First-principles data

compound, symmetry, system, method, remark, result, observed
MnAlCr2Se6, R3, -, HSE06, -, theoretical spin-resolved band gap (one channel) 2.14 eV, -
ZrSiS–single-layer SnS2 interface, -, -, r²SCAN+rVV10, -, work per unit area to rigidly separate the interface 0.247 J/m2; interfacial spacing 3.332 Å; contact work function 4.826 eV; sheet-induced vacuum level shift 0.390 eV, -
orthorhombic CrAmS3, "Pnma, orthorhombic", -, r2SCAN, -, Fermi-level density of states 0.78 per eV per atom, -
half-Heusler VRuSb, "F-43m, cubic", holes, r²SCAN+SOC, "The undoped crystal's own electrons and holes change the coefficient by 10 μV/K or more up to 10¹⁹ per cm³ at 600 K and up to 10²⁰ at 900 K, and the second set's often at heavier doping and lower temperature too. Those values, of which some even have their sign reversed, hang on the gap, and on giving electrons and holes the same relaxation time. HSE06 gives these bands a gap of 1.05 eV", "S (600 K, doping 1e+18 cm⁻³) 23 μV K⁻¹; S (600 K, doping 1e+19 cm⁻³) 405 μV K⁻¹; S (600 K, doping 1e+20 cm⁻³) 346 μV K⁻¹; S (600 K, doping 1e+21 cm⁻³) 172 μV K⁻¹", -
monoclinic SrCuScS3, "P2_1/m, monoclinic", -, r2SCAN, -, 46 component of the elastic stiffness tensor in Voigt notation 0.0 GPa, -
rhombohedral Ga2Al3PN4, "R3m, rhombohedral", -, OFR2, doubtful: it includes the strain energy of another functional's geometry, heat of formation -0.8 eV/atom, -
orthorhombic CsAuS, "Cmcm, orthorhombic", -, r2SCAN, -, lowest zone-center optical phonon frequency (negative if imaginary) 26.43 cm-1; mean electronic dielectric constant ε∞ 4.099; direction-averaged n(0) 2.025, -
triclinic SeS, "P1, triclinic", -, r²SCAN+SOC, -, intrinsic Seebeck coefficient along the direction of highest electrical conductivity at 900 K 132 μV K⁻¹; undoped Seebeck coefficient along the second-best conducting direction at 900 K 291 μV K⁻¹; intrinsic Seebeck coefficient along the least conductive principal axis at 900 K 341 μV K⁻¹, -
orthorhombic Sc3Hf, "Imm2, orthorhombic", -, r2SCAN, -, ρλ product along the least favorable axis 24.1 ×10⁻¹⁶ Ω m²; spin polarization of the current 3 %, -
Rb3TlTe2, Ibam, -, r²SCAN+rVV10, -, theoretical minimum direct band gap with spin-orbit coupling 1.33 eV, -
orthorhombic VCoNi, "Cmcm, orthorhombic", -, r2SCAN, -, C_abs/V of a small sphere in water (400–700 nm) 7.9 μm²/μm³; C_abs/V of a small sphere in water (700–1350 nm) 2.7 μm²/μm³, -
tetragonal CaAl3Si, "I4mm, tetragonal", -, r2SCAN, -, ρλ product along the least favorable axis 24.3 ×10⁻¹⁶ Ω m², -
Rb2KNb3O9, P3m1, at 3 GPa, HSE06, -, unit-cell parameter a 5.684 Å; cell length c 6.993 Å; density 5.370 g cm⁻³; average distance from each atom to its closest neighbor 2.053 Å; distance from niobium to the closest atom in its first coordination shell 1.871 Å; maximum first-shell bond length around niobium 1.875 Å, -
SrAl4O6, P-31c, -, r2SCAN, -, self-trapping energy EST of a hole 0.95 eV; self-trapped hole level depth 2.32 eV, -
monoclinic Ba2ZnSbAs, "P2_1/m, monoclinic", -, r²SCAN+rVV10, -, elastic shear modulus 16.6 GPa; tensile modulus 42.4 GPa; Poisson's coefficient ν 0.28; density 5.16 g cm⁻³; bulk modulus (K) 30.5 GPa; universal anisotropic index 1.0, -
hexagonal RuO3, "P6_322, hexagonal", -, r2SCAN, -, imaginary dielectric function ε2 (interband only) at 3 eV 9.5; imaginary dielectric function ε2 (interband only) at 5 eV 2.6, -
tetragonal CaCdSi, "P4/nmm, tetragonal", on the lattice of CaMgSi, PBEsol, -, theoretical energy gap 0.0 eV, -
(100)-oriented cubic CoBe5 surface, "F-43m, cubic", terminated by half a plane of Be over 2 Be, r2SCAN, -, WF 4.8 eV, -
tetragonal Mg2HgZnSe4, "I-42m, tetragonal", -, evGW@r²SCAN, -, theoretical widest gap in the density of states around EF 2.390 eV; theoretical energy of the lowest unoccupied state relative to the highest occupied state 2.390 eV, -
monoclinic Sr2GaGeN, "P2_1/m, monoclinic", "substitutional silicon impurity at the gallium site, in the growth that favours it most", r²SCAN with HSE06 band edges, -, charge-state +1 formation energy (EF at the VB maximum) 1.17 eV; charge-state 0 formation energy (EF at the VB maximum) 1.65 eV, -
orthorhombic RbAlSiO4, "Pna2_1, orthorhombic", -, r2SCAN, -, 44 component of the elastic stiffness tensor in Voigt notation 46.0 GPa; 55 component of the elastic stiffness tensor in Voigt notation 21.7 GPa; 66 component of the elastic stiffness tensor in Voigt notation 38.7 GPa, -
monoclinic RbAgCuF6, "C2, monoclinic", -, r2SCAN, -, shortest Cu–F bond length 1.85 Å; shortest Ag–F bond length 2.12 Å; shortest Rb–F bond length 2.77 Å, -
tetragonal LaScZn2, "P4/mmm, tetragonal", "substitutional calcium impurity at the lanthanum site, 1 in 8", HSE06, -, electronic density of states near the Fermi level (within about 0.4 eV) 0.690 states/eV per atom, -
orthorhombic Ni5Al6O14, "Cmmm, orthorhombic", -, r2SCAN, -, K0 208 GPa, -
orthorhombic MnTe, "Pnma, orthorhombic", -, r²SCAN+rVV10 shifted to the HSE06 gap, -, "refractive index na at 589 nm 2.88; index of refraction for b-polarized light (589 nm) 2.85; n (E ∥ c, λ = 589 nm) 2.78", "MnTe (P63/mmc): refractive index = 3.24 (in the basal plane, measured between 8 and 14 um, light propagating along c), refractive index = 3.26 (at 589 nm)"
tetragonal SrMg2Ag4, "I4/mmm, tetragonal", -, r2SCAN, -, volume 21 Å3/atom, -
monoclinic Y2Co2CPb2, "C2/m, monoclinic", -, r2SCAN, -, electronic density of states near the Fermi level (within about 0.2 eV) 0.604 states/eV per atom, -
hexagonal CaMn6Ge6, "P6/mmm, hexagonal", -, r2SCAN, -, elastic shear modulus 89.2 GPa; tensile modulus 215 GPa; Poisson's coefficient ν 0.21; density 7.01 g cm⁻³; bulk modulus (K) 123 GPa; universal anisotropic index 0.08, -
(110)-oriented cubic Sr3Ti4Si16N28 surface, "P-43m, cubic", -, r2SCAN, -, γ_surf 1.8 J/m2, -
tetragonal KGa3, "I-4m2, tetragonal", at 300 K, r2SCAN, -, κph ∥ a 1.3 W m⁻¹ K⁻¹; phonon thermal conductivity along b 1.3 W m⁻¹ K⁻¹; lattice thermal conductivity along the c axis 1.4 W m⁻¹ K⁻¹, -
tetragonal CrCo14Ni, "P4/mmm, tetragonal", -, r²SCAN+SOC, -, spin-only saturation magnetization μ₀M_s 1.51 T, -
triclinic AgBSe2, "P-1, triclinic", -, r²SCAN+rVV10, -, shortest B–Se bond length 1.92 Å; shortest Ag–B bond length 2.42 Å, -